Computed values

When Ca6Ag5Zn (Cmmm) is calculated with DFT-r2SCAN, the permittivity at 633 nm (ε1) is -6.8 and the permittivity at 633 nm (ε2) is 8.0.
We ran r2SCAN+rVV10 on GdZn2RuN16H32Cl8 (No. 10) and found that its volume is 9.6 Å³/atom.
When alpha-ferrous orthosilicate is calculated with r2SCAN+rVV10, the bulk modulus is 145 GPa. Experiment gives it a bulk modulus of 134 GPa (fayalite (olivine), single crystal, 298 K, adiabatic).
We ran r2SCAN+rVV10 on BaSrMgSbAs (No. 36) and found that its energy above hull is 50 meV/atom, its cohesive energy is 3.55 eV/atom, its density is 4.47 g/cm³ and its formation energy with spin-orbit coupling is -1.186 eV/atom.
We ran DFT-r2SCAN on Cs4Pa3Si4O17 (No. 12) and found that its states at Fermi level with spin-orbit coupling is 0.39 per eV per atom.
We ran DFT-r2SCAN on CuS2 (Pnnm) and found that its root mean square Fermi speed is 0.61 ×10⁶ m/s, its coupling weighted logarithmic mean phonon energy is 18 meV, its coupling weighted root mean square phonon energy is 22 meV, its lambda times mean square phonon energy is 210 meV², its phonon energy below which half of lambda lies is 17 meV and its highest phonon energy is 65 meV.
We ran DFT-PBEsol on Cd5MgSSe5 (No. 156) and found that its bulk modulus is 52 GPa.
We ran r2SCAN+U on CuSbBO5 (No. 15) and found that its Curie Weiss temperature is -8.6 K.